Simulation summary

KPrO$_{2}$(10$\bar{1}$4)/RbNdO$_{2}$(10$\bar{1}$4) heterojunction
functional: r2SCAN+rVV10 with HSE06 band edges
remark: 4f levels left out
valence band offset of KPrO$_{2}$ with respect to RbNdO$_{2}$: 0.0294 eV
conduction band offset of KPrO$_{2}$ with respect to RbNdO$_{2}$: 0.265 eV

Pnma GeS(001) on F-43m InSb(110)
functional: r2SCAN+rVV10 with HSE06 band edges
valence band offset of GeS with respect to InSb: -0.30 eV
conduction band offset of GeS with respect to InSb: 1.30 eV

CaMg$_{2}$As$_{2}$(10$\bar{1}$1)/InGaP$_{2}$(100) [zincblende (110)] heterojunction
functional: r2SCAN+rVV10 with HSE06 band edges
valence band offset of CaMg$_{2}$As$_{2}$ with respect to InGaP$_{2}$: 0.22 eV
conduction band offset of CaMg$_{2}$As$_{2}$ with respect to InGaP$_{2}$: 0.29 eV

cubic ZnS(110)/BaZnOS(010) heterojunction
functional: r2SCAN+rVV10 with HSE06 band edges
valence band offset of ZnS with respect to BaZnOS: 0.19 eV
conduction band offset of ZnS with respect to BaZnOS: 0.22 eV

R-3m SrNiF6(11-20) on Fddd Ag2SO4(111)
functional: r2SCAN+rVV10 with HSE06 band edges
valence band offset of SrNiF$_{6}$ with respect to Ag$_{2}$SO$_{4}$: -2.50 eV
conduction band offset of SrNiF$_{6}$ with respect to Ag$_{2}$SO$_{4}$: -1.83 eV

F-43m BAs(110) on F-43m InAs(110)
functional: r2SCAN+rVV10 with HSE06 band edges
valence band offset of BAs with respect to InAs: -0.164 eV
conduction band offset of BAs with respect to InAs: 1.30 eV

AgCoO$_{2}$(0001)/MoSe$_{2}$(0001) heterojunction
functional: r2SCAN+rVV10 with HSE06 band edges
valence band offset of AgCoO$_{2}$ with respect to MoSe$_{2}$: -0.176 eV
conduction band offset of AgCoO$_{2}$ with respect to MoSe$_{2}$: 1.22 eV

P-4m2 HgCdTe2(001) [zincblende (100)] on Pnma CaSc2O4(001)
functional: r2SCAN+rVV10 with HSE06 band edges
valence band offset of HgCdTe$_{2}$ with respect to CaSc$_{2}$O$_{4}$: 2.02 eV
conduction band offset of HgCdTe$_{2}$ with respect to CaSc$_{2}$O$_{4}$: -2.75 eV

Mg$_{2}$Ge(110)/InF$_{3}$(01$\bar{1}$2) heterojunction
functional: r2SCAN+rVV10 with HSE06 band edges
valence band offset of Mg$_{2}$Ge with respect to InF$_{3}$: 6.18 eV
conduction band offset of Mg$_{2}$Ge with respect to InF$_{3}$: 0.16 eV

Y$_{2}$SiO$_{5}$(11$\bar{1}$)/RuAl$_{2}$(001) heterojunction
functional: r2SCAN+rVV10 with HSE06 band edges
valence band offset of Y$_{2}$SiO$_{5}$ with respect to RuAl$_{2}$: -4.33 eV
conduction band offset of Y$_{2}$SiO$_{5}$ with respect to RuAl$_{2}$: 1.63 eV

LaYO$_{3}$(100)/NiO(100) heterojunction
functional: r2SCAN+rVV10 with HSE06 band edges
valence band offset of LaYO$_{3}$ with respect to NiO: -0.77 eV
conduction band offset of LaYO$_{3}$ with respect to NiO: 0.96 eV

Pnma GdGaO3(001) on Pnma GeSe(001)
functional: r2SCAN+rVV10 with HSE06 band edges
remark: 4f levels left out
valence band offset of GdGaO$_{3}$ with respect to GeSe: -2.62 eV
conduction band offset of GdGaO$_{3}$ with respect to GeSe: 1.87 eV

MgRh$_{2}$O$_{4}$(100)/tetragonal GeO$_{2}$(110) heterojunction
functional: r2SCAN+rVV10 with HSE06 band edges
valence band offset of MgRh$_{2}$O$_{4}$ with respect to GeO$_{2}$: 1.58 eV
conduction band offset of MgRh$_{2}$O$_{4}$ with respect to GeO$_{2}$: 0.943 eV

InPO$_{4}$(011)/ZnGeP$_{2}$(100) heterojunction
functional: r2SCAN+rVV10 with HSE06 band edges
valence band offset of InPO$_{4}$ with respect to ZnGeP$_{2}$: -2.89 eV
conduction band offset of InPO$_{4}$ with respect to ZnGeP$_{2}$: -0.23 eV

BaAl$_{2}$Te$_{4}$(100)/HfSiO$_{4}$(101) heterojunction
functional: r2SCAN+rVV10 with HSE06 band edges
valence band offset of BaAl$_{2}$Te$_{4}$ with respect to HfSiO$_{4}$: 2.92 eV
conduction band offset of BaAl$_{2}$Te$_{4}$ with respect to HfSiO$_{4}$: -2.36 eV

MoO$_{3}$(100)/trigonal Si$_{3}$N$_{4}$(10$\bar{1}$0) heterojunction
functional: r2SCAN+rVV10 with HSE06 band edges
valence band offset of MoO$_{3}$ with respect to Si$_{3}$N$_{4}$: -1.96 eV
conduction band offset of MoO$_{3}$ with respect to Si$_{3}$N$_{4}$: -4.90 eV